First-principles data

compound, symmetry, system, experiment, theory, remark, result
NaNiH₃, "Pm3̄m, cubic", for T = 600 K, -, r²SCAN, -, median free path (heat carriers) 12 nm; median speed (heat carriers) 3.3 km/s; median lifetime (heat carriers) 3.7 ps
Ti2NbSi6, C222, "(001) surface, 6.6 Å film", -, r²SCAN+D3(BJ), -, density of states within about 0.2 eV of the Fermi level 0.871 states/eV per atom
Mn₃CoSn₈, "P422, tetragonal", -, -, PBEsol, doubtful, density of states within about 0.4 eV of the Fermi level 0.690 states/eV per atom; spin polarisation near the Fermi level 3.14 %; shear modulus (Hill average) 58.25 GPa; Young's modulus (Hill average) 144.9 GPa; elastic constant C11 188.4 GPa; elastic constant C12 39.12 GPa
"SiBOxNy glass (Si:B = 76:24, O:N = 24:76)", -, -, -, r²SCAN+rVV10, a learned potential made the glass, harmonic heat capacity (500 K) 1.01 J/(g K); harmonic heat capacity (600 K) 1.09 J/(g K)
SrAg2SnS4, I222, -, -, r²SCAN+SOC, "The undoped crystal's own electrons and holes change the coefficient by 10 μV/K or more up to 10¹⁸ per cm³ at 600 K and up to 10¹⁹ at 900 K, and the second set's often at heavier doping and lower temperature too. Those values hang on the gap, and on giving electrons and holes the same relaxation time. r2SCAN usually makes a gap too narrow. HSE06 gives these bands a gap of 1.11 eV", "undoped conductivity over relaxation time (c, 300 K) 9.3e-06 ×10¹⁸ per Ω m s; undoped conductivity over relaxation time (c, 600 K) 0.0063 ×10¹⁸ per Ω m s; undoped conductivity over relaxation time (c, 900 K) 0.070 ×10¹⁸ per Ω m s"
Rh₄NiAu, "P4/mmm, tetragonal", -, -, r²SCAN+rVV10, -, formation energy 0.11 eV/atom
PrRuSi₂, "P2₁/m, monoclinic", -, -, r²SCAN, -, "rms displacement at 298 K (Pr, a) 0.076 Å; rms displacement at 298 K (Pr, b) 0.072 Å; rms displacement at 298 K (Pr, c) 0.063 Å; rms displacement at 298 K (Ru, a) 0.057 Å; rms displacement at 298 K (Ru, b) 0.065 Å; rms displacement at 298 K (Ru, c) 0.060 Å"
TbNiB₄, "I4/mmm, tetragonal", -, -, r²SCAN, -, field gradient Vzz (Ni) -3.48 ×10²¹ V/m²; field gradient's asymmetry (Ni) 0.80; quadrupole coupling size (Ni) 13.6 MHz; highest NQR line (Ni) 7.50 MHz
Hf₄ZrGa, "C2/m, monoclinic", -, -, r²SCAN, -, nearest neighbours (Hf–Ga) 2.96 Å; nearest neighbours (Hf–Hf) 2.98 Å; nearest neighbours (Hf–Zr) 3.06 Å
YbOs2Si2, I4/mmm, "(001) surface, ending in half a plane of Yb over Si", -, r²SCAN, -, surface energy 1.54 J/m2
Y₂Ni₃AuSi₄, "P4̄m2, tetragonal", -, -, r²SCAN, -, bulk modulus 146 GPa
Ta₂N(101̄0) grown on LuNbO₄(010), -, -, -, r²SCAN+rVV10, this method failed a lab check: work of separation, work of separation 2.61 J/m²
VCr₂Rh₅, "I4/mmm, tetragonal", -, -, r²SCAN, -, magnetisation 0.35 T; spin polarisation at Fermi level -6 %
Im-3m Fe(110) on R-3m KDyS2(10-14), -, -, -, r²SCAN+rVV10, this method failed a lab check: work of separation, work of separation 1.45 J/m²
ThOS, "P4/nmm, tetragonal", -, bulk modulus 201 GPa, r²SCAN, -, bulk modulus 144 GPa
Cs2PaS3, Cmcm, -, -, r²SCAN+rVV10, -, net magnetic moment 0.17 μB/atom